{"formula": "Ti3B3N", "sg": "Cmcm, #63", "xc": "DFT-r2SCAN", "R at λ = 450 nm [%]": 50, "R at λ = 550 nm [%]": 55, "R at λ = 633 nm [%]": 54, "R at λ = 650 nm [%]": 53}
{"formula": "Cu2ZnSnO4", "sg": "C2/m", "case": "temperature: 600, bands: hse06, doping: 21", "xc": "Boltzmann transport with scattering in proportion to the density of states (r2SCAN's bands fitted to HSE06's, with spin-orbit coupling)", "p-type Seebeck coefficient S (p = 10²¹ cm⁻³, T = 600 K, τ⁻¹ ∝ DOS) [uV/K]": 231}
{"formula": "intermetallic Ni2In3", "sg": "P-3m1, #164", "xc": "DFT-r2SCAN", "imaginary dielectric function ε_2 (interband only) at 3 eV": 13, "imaginary dielectric function ε_2 (interband only) at 5 eV": 8.5}
{"formula": "Al16Si2B6O37", "sg": "C2/m", "xc": "r2SCAN shifted to the HSE06 gap", "principal refractive index at 589 nm (8° from a)": 1.60, "refractive index (589 nm, nearly ⊥ ab plane)": 1.61, "refractive index n_b at 589 nm": 1.62}
{"formula": "La2MnO2Se2", "sg": "Cmc2_1, #36", "xc": "DFT-r2SCAN", "lanthanum phonon band centre [1/cm]": 129, "manganese phonon band centre [1/cm]": 153, "oxygen phonon band centre [1/cm]": 377, "selenium phonon band centre [1/cm]": 122}
{"formula": "hafnium titanium carbide (Hf2TiC3)", "sg": "P-3m1, #164", "xc": "DFT-r2SCAN", "remark": "without LO-TO splitting", "highest optical phonon frequency at Γ [1/cm]": 689}
{"formula": "Sr2Zn3AlSn4", "sg": "P-4m2", "xc": "DFT-r2SCAN", "real part ε_1 of the complex permittivity for 633 nm light": 7.7, "optical dielectric constant (imaginary part, 633 nm)": 26}
{"formula": "melt-quenched amorphous Si19.8Al16.2O64", "xc": "DFT-r2SCAN", "remark": "a learned potential made the glass", "energy of formation (E_form) [eV/atom]": -2.976}
{"formula": "MgIn2Se2Te2", "sg": "P1, #1", "xc": "PET-OMat-S (machine-learned potential)", "lowest zone-center optical phonon frequency (negative if imaginary) [1/cm]": 54.73}
{"formula": "intermetallic HfTiCu", "sg": "P4/nmm, #129", "xc": "DFT-PBEsol", "electronic density of states near the Fermi level (within about 0.2 eV) [states/eV per atom]": 0.612, "Hill-averaged shear modulus G_H [GPa]": 59.24, "aggregate Young's modulus Y (VRH) [GPa]": 154.8, "single-crystal elastic constant C11 [GPa]": 213.5, "single-crystal elastic constant C12 [GPa]": 78.24, "single-crystal elastic constant C13 [GPa]": 108.6}
{"formula": "BiCdInBr6", "sg": "P-31c", "xc": "r2SCAN+rVV10", "VBM-referenced center of mass of the occupied In 5s partial DOS [eV]": -2.28, "5p orbital population per In atom (occupied states)": 0.8, "4p orbital population per Br atom (occupied states)": 5.4, "VBM-referenced center of mass of the occupied Br 4p partial DOS [eV]": -2.56}
{"formula": "yttrium titanium oxide (Y2Ti4O11)", "sg": "C2/c, #15", "xc": "DFT-r2SCAN", "yttrium phonon band centre [1/cm]": 165, "titanium phonon band centre [1/cm]": 326, "oxygen phonon band centre [1/cm]": 439}
{"formula": "La4RuCu", "sg": "C2/c", "xc": "DFT-r2SCAN", "real part ε_1 of the complex permittivity for 633 nm light": 1.4, "optical dielectric constant (imaginary part, 633 nm)": 17}
{"formula": "Sc3Co2In3", "sg": "Immm", "xc": "DFT-r2SCAN", "Weiss temperature [K]": 344}
{"formula": "lanthanum orthochromite", "sg": "R-3c, #167", "xc": "r2SCAN+U", "specific heat (300 K) [kJ/(kg K)]": 0.416}
{"formula": "AlHBr4", "sg": "C2/c, #15", "xc": "r2SCAN+rVV10", "hole density-of-states effective mass [mₑ]": 3.6, "hole effective density of states (Nv) at room temperature [cm⁻³]": 1.7e+20, "VB1–VB2 splitting [eV]": 0.00}